Computed values

crystal	method	ΔE$_f$ [eV per atom]	expt.
B3 BeS	r2SCAN	-1.22	formation enthalpy -230 kJ/mol